| crystal | space group | theory | remark | result |
|---|---|---|---|---|
| MnSb2O6 (manganese antimonate) | P-31m, No. 162 | r²SCAN+U | - | total spin moment 0.00 μB/formula unit |
| Rb2AgVSe4 | Fddd, No. 70 | DFT-r2SCAN | - | net moment per formula unit 0.00 μB |
| MoPtSe4 | Cmmm, No. 65 | r²SCAN+rVV10 | another spin order may be lower | net moment per formula unit 1.05 μB |
| Pt5NiCu4 | P4/mmm | DFT-r2SCAN | - | magnetic moment 2.00 μB/formula unit |
| SnGe6Si | I-4, No. 82 | r²SCAN+rVV10 | - | net moment 0.00 μB per formula unit |
| Ca2LaSnN | P4/mmm, No. 123 | r²SCAN+rVV10 | - | total spin moment 0.00 μB per formula unit |
| ReO2 (rhenium dioxide) | Pbcn, No. 60 | DFT-r2SCAN | - | magnetic moment 0.00 μB per formula unit |
| V4MoC4 | I4/m, No. 87 | DFT-r2SCAN | - | net magnetic moment 0.00 μB/formula unit |
| CoTa2O7 | I-4m2 | DFT-r2SCAN | the magnetic order is undecided | magnetic moment 1.01 μB per formula unit |
| CaGd2Te4 | C2/m, No. 12 | r²SCAN+rVV10 | - | net magnetic moment 0.00 μB/formula unit |
| LiTlZn14Ti16O48 | R3, No. 146 | HSEsol | - | net moment 0.00 μB/formula unit |
| RbRh2Bi2 | I4/mmm, No. 139 | r²SCAN+rVV10 | - | total magnetic moment 0.00 μB/formula unit |
| CrB4O6N | F-43m, No. 216 | r²SCANh | - | net moment 0.00 μB per formula unit |
| Sr3Mo2Se7 | I4/mmm, No. 139 | DFT-r2SCAN | another spin order may be lower | magnetic moment 3.92 μB/formula unit |
| AgCr2BiCl8 | I422, No. 97 | PBEsol+U | not the ground state | net magnetic moment 8.00 μB/formula unit |
| Gd(CN2)Cl | P21/m | DFT-r2SCAN | - | magnetic moment 0.00 μB per formula unit |
| Na2LiNb2O6 | C2/m, No. 12 | DFT-r2SCAN | - | magnetic moment 0.00 μB/formula unit |
| Ag2CoAlF7 | C2/c | r²SCAN+U | - | net magnetic moment 0.00 μB per formula unit |
| Cu2IrBr6 | R-3, No. 148 | r²SCAN+D3(BJ) | another spin order may be lower | total magnetic moment 1.00 μB/formula unit |
| K2ZrO3 (potassium zirconate) | P63/mcm, No. 193 | DFT-r2SCAN | - | net moment 0.00 μB per formula unit |
| InGa2AlO6 | Pbcn, No. 60 | DFT-r2SCAN | - | net magnetic moment 0.00 μB/formula unit |
| Ti4Nb4Ta4CoCu3 | P-43m | DFT-HSE06 | doubtful: the cells may be in different spin or electronic states, so their differences needn't come from the stated change | magnetic moment per formula unit 0.47 μB |
| Na2Hg2S3 | I213, No. 199 | r²SCAN+rVV10 | - | magnetic moment 0.00 μB per formula unit |
| Zr3PtAl2N | Fd-3m, No. 227 | DFT-PBEsol | - | total magnetic moment per formula unit 0.00 μB |
| BaCrS2 | P4/nmm, No. 129 | DFT-r2SCAN | the magnetic order is undecided | net magnetic moment per formula unit 0.00 μB |
| MgHg2BeO4 | I-42m, No. 121 | DFT-r2SCAN | - | total spin moment per formula unit 0.00 μB |
| iseite (Mn2Mo3O8) | - | r²SCAN+U | - | net moment 0.00 μB/formula unit |
| Rb6C36ClF5 | Pm, No. 6 | r²SCAN+rVV10 | - | net magnetic moment 0.00 μB/formula unit |
| Li4Be3V3O12Cl | P-43n, No. 218 | r²SCANh | - | magnetic moment 0.00 μB per formula unit |
| Ba24Mo7PoO48 | P-1, No. 2 | r²SCANh | - | total spin moment 0.00 μB per formula unit |
| BaHfTe2 | Pm, No. 6 | DFT-r2SCAN | - | magnetic moment 0.00 μB/formula unit |
| B2 CoFe | Pm-3m, No. 221 | DFT-r2SCAN | - | total spin moment per formula unit 4.81 μB |